Computed values

crystal & symmetry & functional & remark & result \\
\hline
As3O4I & P2/c & r²SCAN & - & cell volume (16 atoms) 277.1 Å³ \\
ThP & Fm$\bar{3}$m & r²SCAN & - & cell volume 202.1 Å³; number of formula units Z 4; volume per atom 25.26 Å³ \\
Zr$_4$TiZn & P4/mmm & MACE-MPA-0 (machine-learned potential) & doubtful: it relaxed to a cell whose proportions differ from the given one's by over 8% & volume of the conventional unit cell (Z = 1) 125.0 Å³ \\
LuScHfC$_2$ & Imm2 & PBEsol & - & unit cell volume (Z = 2) 156.1 Å³ \\
CuBe2GaS4 & I-42m & r²SCAN+rVV10 & - & cell volume (Z = 2) 261.0 Å³ \\
Zn$_3$Al$_6$SiP$_4$Se$_8$ & I$\bar{4}$2m & r²SCAN & - & cell volume 983.4 Å³; number of formula units Z 2 \\
InAlS$_3$ & Cmc2$_1$ & MACE-MPA-0+D3(BJ) (machine-learned potential) & - & unit cell volume (Z = 4) 434.4 Å³ \\
Sn3P4 & P63/m & LDA & - & conventional cell volume 390.1 Å³; number of atoms in the cell 14; volume per atom 27.86 Å³ \\